Calculated properties

Q: What does r²SCAN give for AuAgGa2 (space group Cmcm)?
A: The unit cell volume (Z = 4) is 279.2 Å³.

Task: estimate the r²SCAN result for K$_{2}$PbSnBi$_{2}$ (space group P3m1).
Answer: unit-cell volume 236.4 Å³ and number of atoms in the cell 6